DFT results

GaMn4S4Se4 (No. 216)
functional: r2SCAN+rVV10
remark: the magnetic order is undecided
net magnetic moment μ: 0.00 μB/atom

La10Ge3Sb3 (P-62m)
functional: r2SCAN meta-GGA
net magnetic moment μ: 0.40 μB/atom

GdLi3P2 (No. 164)
functional: r2SCAN meta-GGA
net magnetic moment μ: 0.00 μB/atom

Cl18Cs2EuTa6 (No. 148)
functional: r2SCAN+rVV10
net magnetic moment μ: 0.26 μB/atom

LaO7U2 (No. 11)
functional: r2SCAN+U
net magnetic moment μ: 0.10 μB/atom

CrO6PuTl (No. 163)
functional: r2SCAN+U
net magnetic moment μ: 0.56 μB/atom

VPd2Au5 (Pbam)
functional: r2SCAN meta-GGA
net magnetic moment μ: 0.00 μB/atom

Ga3PdZr2 (No. 194)
functional: r2SCAN meta-GGA
net magnetic moment μ: 0.27 μB/atom

BaI2·2H2O (No. 15)
functional: HSE06 hybrid DFT
net magnetic moment μ: 0.00 μB/atom

F8O5Sc6 (No. 8)
functional: r2SCAN+rVV10
net magnetic moment μ: 0.00 μB/atom

Cs2F6KTi (No. 71)
functional: r2SCAN+U
net magnetic moment μ: 0.10 μB/atom

AmBaCu3O7Sr (No. 25)
functional: r2SCAN+U
net magnetic moment μ: 0.00 μB/atom

CoGe2O6Zn (No. 2)
functional: r2SCAN+U
net magnetic moment μ: 0.00 μB/atom

FeV4O12 (P1)
functional: r2SCAN+U
net magnetic moment μ: 0.00 μB/atom

Ba2O7SrTi2 (No. 139)
functional: r2SCAN+rVV10
net magnetic moment μ: 0.00 μB/atom

CrCo2Sn (Fm-3m)
functional: optB86b-vdW
net magnetic moment μ: 1.00 μB/atom